According to r²SCAN+rVV10 shifted to the HSE06 gap, BaZnS$_{2}$ (No. 62) has a n(0) of 2.28, an optical dielectric constant of 5.20, a refractive index n (λ = 589 nm) of 2.38, a Δn (long-wavelength limit) of 0.058, an optical anisotropy Δn (589 nm) of 0.058 and an Abbe's number of 17. According to r²SCAN shifted to the HSE06 gap, Zn$_{2}$SeS (No. 115) has a n(0) of 2.37, an optical dielectric constant of 5.64, a refractive index n (λ = 589 nm) of 2.50, a Δn (long-wavelength limit) of 0.003, an optical anisotropy Δn (589 nm) of 0.002 and an Abbe's number of 13. According to r²SCAN+rVV10 shifted to the HSE06 gap, Rb5SiAs3 (Pnma) has a n(0) of 2.45, an optical dielectric constant of 6.03, a refractive index n (λ = 589 nm) of 2.97, a Δn (long-wavelength limit) of 0.481, an optical anisotropy Δn (589 nm) of 1.121 and an energy at which direct absorption first reaches 1 per micrometre of 1.54 eV. According to r²SCAN shifted to the HSE06 gap, CsRbSiO$_{3}$ (No. 12) has a n(0) of 1.62, an optical dielectric constant of 2.62, a refractive index n (λ = 589 nm) of 1.63, a Δn (long-wavelength limit) of 0.019, an optical anisotropy Δn (589 nm) of 0.020 and an Abbe's number of 61. At the r²SCAN shifted to the HSE06 gap level, TbAc$_{2}$InO$_{6}$ (No. 14) shows a n(0) of 2.00, an optical dielectric constant of 4.01, a refractive index n (λ = 589 nm) of 2.04, a Δn (long-wavelength limit) of 0.026, an optical anisotropy Δn (589 nm) of 0.028 and an Abbe's number of 42. According to r²SCAN+U shifted to the HSE06 gap, BaMnVF7 (C2/c) has a n(0) of 1.58, an optical dielectric constant of 2.49, a refractive index n (λ = 589 nm) of 1.60, a Δn (long-wavelength limit) of 0.039, an optical anisotropy Δn (589 nm) of 0.043 and an Abbe's number of 47. At the r²SCAN shifted to the HSE06 gap level, CsNp(AsO$_{4}$)$_{2}$ (No. 147) shows a n(0) of 1.73, an optical dielectric constant of 3.00, a refractive index n (λ = 589 nm) of 1.77, a Δn (long-wavelength limit) of 0.042, an optical anisotropy Δn (589 nm) of 0.042 and an Abbe's number of 27. At the r²SCAN shifted to the HSE06 gap level, LiCu3TiS4 (P-43m) shows a n(0) of 2.51, an optical dielectric constant of 6.30, a refractive index n (λ = 589 nm) of 2.73, an Abbe's number of 7.7, an energy at which direct absorption first reaches 1 per micrometre of 3.05 eV and a calculated absorption edge offset above E$_{g}$ of 0.47 eV. According to r²SCAN shifted to the HSE06 gap with spin–orbit coupling, ZnInGaTe$_{4}$ (No. 82) has a n(0) of 2.98, an optical dielectric constant of 8.89, a refractive index n (λ = 589 nm) of 3.59, a Δn (long-wavelength limit) of 0.063, an optical anisotropy Δn (589 nm) of 0.130 and an energy at which direct absorption first reaches 1 per micrometre of 1.70 eV. According to r²SCAN+rVV10 shifted to the HSE06 gap, Fr₂ThBr₆ (Fm3̄m, #225) has a n(0) of 1.82, an optical dielectric constant of 3.32, a refractive index n (λ = 589 nm) of 1.86, an Abbe's number of 32, an energy at which direct absorption first reaches 1 per micrometre of 5.51 eV and a calculated absorption edge offset above E$_{g}$ of 0.21 eV. According to r²SCAN shifted to the HSE06 gap, Cu$_{2}$ZnF$_{8}$ (No. 14) has a n(0) of 1.78, an optical dielectric constant of 3.15, a refractive index n (λ = 589 nm) of 1.85, a Δn (long-wavelength limit) of 0.428, an optical anisotropy Δn (589 nm) of 0.504 and an Abbe's number of 12. According to r²SCAN shifted to the HSE06 gap, cesium hexafluoroosmate(V) (No. 166) has a n(0) of 1.56, an optical dielectric constant of 2.42, a refractive index n (λ = 589 nm) of 1.57, a Δn (long-wavelength limit) of 0.013, an optical anisotropy Δn (589 nm) of 0.014 and an Abbe's number of 44. According to r²SCAN+rVV10 shifted to the HSE06 gap, Fr$_{2}$HgCl$_{2}$F$_{2}$ (No. 139) has a n(0) of 1.73, an optical dielectric constant of 3.01, a refractive index n (λ = 589 nm) of 1.76, a Δn (long-wavelength limit) of 0.109, an optical anisotropy Δn (589 nm) of 0.119 and an Abbe's number of 36. According to r²SCAN shifted to the HSE06 gap, BaCa2PtO5 (Immm) has a n(0) of 2.12, an optical dielectric constant of 4.48, a refractive index n (λ = 589 nm) of 2.20, a Δn (long-wavelength limit) of 0.083, an optical anisotropy Δn (589 nm) of 0.092 and an energy at which direct absorption first reaches 1 per micrometre of 2.90 eV. At the r²SCAN+U+rVV10 shifted to the HSE06 gap level, NaTl$_{3}$MnCl$_{6}$ (No. 167) shows a n(0) of 1.95, an optical dielectric constant of 3.81, a refractive index n (λ = 589 nm) of 2.01, a Δn (long-wavelength limit) of 0.034, an optical anisotropy Δn (589 nm) of 0.041 and an Abbe's number of 25. According to r²SCAN shifted to the HSE06 gap, Ba$_{2}$LaNpO$_{6}$ (No. 14) has a n(0) of 1.97, an optical dielectric constant of 3.86, a refractive index n (λ = 589 nm) of 2.00, a Δn (long-wavelength limit) of 0.019, an optical anisotropy Δn (589 nm) of 0.020 and an Abbe's number of 38. According to r²SCAN+rVV10 shifted to the HSE06 gap, C$_{20}$H$_{17}$NO (No. 2) has a n(0) of 1.82, an optical dielectric constant of 3.32, a refractive index n (λ = 589 nm) of 1.88, a Δn (long-wavelength limit) of 0.304, an optical anisotropy Δn (589 nm) of 0.346 and an Abbe's number of 18. According to r²SCAN shifted to the HSE06 gap, RbNa$_{2}$NiO$_{2}$ (No. 139) has a n(0) of 1.79, an optical dielectric constant of 3.21, a refractive index n (λ = 589 nm) of 1.84, a Δn (long-wavelength limit) of 0.060, an optical anisotropy Δn (589 nm) of 0.073 and an Abbe's number of 18. According to r²SCAN+rVV10 shifted to the HSE06 gap, Tl2PbIn2Br6 (C2/m) has a n(0) of 2.25, an optical dielectric constant of 5.05, a refractive index n (λ = 589 nm) of 2.43, a Δn (long-wavelength limit) of 0.060, an optical anisotropy Δn (589 nm) of 0.094 and an energy at which direct absorption first reaches 1 per micrometre of 2.59 eV. At the r²SCAN+rVV10 shifted to the HSE06 gap level, LiBaInSb$_{2}$ (No. 119) shows a n(0) of 3.80, an optical dielectric constant of 14.5, a refractive index n (λ = 589 nm) of 4.03, a Δn (long-wavelength limit) of 0.622, an optical anisotropy Δn (589 nm) of 0.747 and an energy at which direct absorption first reaches 1 per micrometre of 0.67 eV. At the r²SCAN shifted to the HSE06 gap level, Ag4MnGe2S7 (Cc) shows a n(0) of 2.49, an optical dielectric constant of 6.22, a refractive index n (λ = 589 nm) of 2.75, a Δn (long-wavelength limit) of 0.062, an optical anisotropy Δn (589 nm) of 0.119 and an energy at which direct absorption first reaches 1 per micrometre of 2.25 eV. According to r²SCAN shifted to the HSE06 gap, Cs2BaZnF6 (Fm-3m) has a n(0) of 1.53, an optical dielectric constant of 2.33, a refractive index n (λ = 589 nm) of 1.53, an Abbe's number of 88, an energy at which direct absorption first reaches 1 per micrometre of 8.88 eV and a calculated absorption edge offset above E$_{g}$ of 1.41 eV. According to r²SCAN+rVV10 shifted to the HSE06 gap, Ca$_{6}$AsP$_{2}$Br$_{3}$ (No. 12) has a n(0) of 2.32, an optical dielectric constant of 5.37, a refractive index n (λ = 589 nm) of 2.55, a Δn (long-wavelength limit) of 0.042, an optical anisotropy Δn (589 nm) of 0.118 and an energy at which direct absorption first reaches 1 per micrometre of 2.53 eV. At the r²SCAN shifted to the HSE06 gap level, La$_{2}$CuRhO$_{6}$ (No. 148) shows a n(0) of 3.99, an optical dielectric constant of 15.9, a refractive index n (λ = 589 nm) of 0.50, a Δn (long-wavelength limit) of 0.144, an optical anisotropy Δn (589 nm) of 0.103 and an energy at which direct absorption first reaches 1 per micrometre of 1.08 eV.